Simulation summary

Within MACE-MPA-0 (machine-learned potential), spinel ZnGa₂O₄ is found to have a volume of the unit cell (Z = 8) of 605.6 Å³ and a volume per atom of 10.81 Å³.

Mn₂AlB₂ MAB phase was studied in DFT-PBEsol, where its cell volume (10 atoms) equals 89.05 Å³.

Within DFT-PBEsol, cubic HfNbMo₂ [Fm-3m] is found to have a conventional cell volume (Z = 4) of 270.4 Å³.

rhombohedral LiBiF₆ [R-3] was studied in HSE06+D3, where its conventional cell volume (hexagonal axes, 24 atoms) equals 316.8 Å³.

Within PET-MAD-S 1.6+D3(BJ) (machine-learned potential), tetragonal SrCaTi₂O₆ [I-42m] is found to have a unit-cell volume of 228.4 Å³ and a number of formula units Z of 2.

Within DFT-PBE, tetragonal CeHf₂O₆ [P4₂/mnm] is found to have a unit cell volume (18 atoms) of 249.5 Å³.

polar orthorhombic ZrO₂ was studied in DFT-PBEsol, where its unit cell volume equals 134.8 Å³ and its number of atoms in the cell equals 12.

tetragonal GeS2 [I-42d] was studied in PET-MAD-S 1.6 (machine-learned potential), where its conventional cell volume equals 291.9 Å³ and its number of formula units Z equals 4.

Within DFT (r2SCAN), orthorhombic In₃GaNAs₃ [Pmm2] is found to have a unit cell volume of 186.1 Å³ and a number of formula units Z of 1.

monoclinic Sr₃CuSn₃ [C2/m] was studied in DFT (r2SCAN), where its unit-cell volume equals 852.0 Å³ and its number of atoms in the cell equals 28.

Within SCC-DFTB (tight binding), body-centered cubic Ag is found to have a volume of the unit cell of 38.55 Å³ and a number of atoms in the cell of 2.

triclinic TaVO₅ [P-1] was studied in PET-OMat-S+D3(BJ) (machine-learned potential), where its cell volume V (14 atoms) equals 156.7 Å³ and its volume per atom equals 11.19 Å³.

tetragonal NbCuSi₂ [P4/nmm] was studied in DFT (r2SCAN), where its unit cell volume (8 atoms) equals 111.7 Å³.

cubic ThSc₃As₄ [Pm-3m] was studied in DFT (r2SCAN), where its cell volume V equals 183.3 Å³ and its number of atoms in the cell equals 8.

hexagonal ScGa₂AlO₆ [P-6m2] was studied in DFT (r2SCAN), where its cell volume equals 105.5 Å³, its number of formula units Z equals 1 and its volume per atom equals 10.55 Å³.

Within DFT (r2SCAN), monoclinic Hf₆Al₂PN [C2/m] is found to have a unit cell volume of 363.1 Å³ and a number of atoms in the cell of 20.

V2O [P-3m1] was studied in hybrid DFT (HSE06), where its cell volume V (Z = 1) equals 30.58 Å³.

Within PET-MAD-S 1.6 (machine-learned potential), Ga6AlN3As4 [Imm2] is found to have a unit cell volume (Z = 2) of 481.8 Å³.

Within GAM, tetragonal Li₂LaInO₄ [I-42m] is found to have a unit-cell volume of 216.2 Å³, a number of formula units Z of 2 and a volume per atom of 13.52 Å³.

hexagonal Pd₂Ga₃ [P6₃/mmc] was studied in rev-vdW-DF2, where its unit-cell volume (10 atoms) equals 175.4 Å³ and its volume per atom equals 17.54 Å³.

orthorhombic Ta₅WAs₂ [Immm] was studied in DFT (r2SCAN), where its unit-cell volume equals 282.6 Å³ and its number of atoms in the cell equals 16.

orthorhombic ZnTeO₄ [Pnma] was studied in MACE-MPA-0 (machine-learned potential), where its unit cell volume (Z = 4) equals 344.0 Å³.

GeSi2O6 [C2] was studied in rigid-ion Morse (force field), where its unit cell volume (Z = 2) equals 247.2 Å³.

CuAu-type NbIr was studied in vdW-DF-cx, where its unit cell volume (2 atoms) equals 31.60 Å³ and its volume per atom equals 15.80 Å³.